Simulation summary

* LiGaTe2 (lithium gallium telluride) [P-42c, No. 112]: r2SCAN+D4 cell volume 468.6 Å³, number of formula units Z 4